First-principles data

Compound  Space group  Method  Result
Zr₂TiV₆Mn₃  Immm, #71  r2SCAN  cell volume (Z = 2) 340.4 Å³; volume per atom 14.19 Å³
Gd₄N₂S₃  C2/m, #12  r2SCAN  unit-cell volume 394.7 Å³; number of atoms in the cell 18
H₄NiNBr₃  P6₃, #173  PBEsol  unit cell volume 283.4 Å³; number of formula units Z 2
MnIr₄CuGa₂  P4/mmm, #123  GAM  unit-cell volume (Z = 1) 111.3 Å³